Calculated properties

| compound | case | method | mean distance to the nearest neighbour [Å] | shortest distance from In to its first shell of neighbours [Å] | longest distance from In to its first shell of neighbours [Å] |
|---|---|---|---|---|---|
| ZB InP | under biaxial strain of +1.5% in the (111) plane, other dimensions fixed | PBEsol | 2.563 | 2.563 | 2.575 |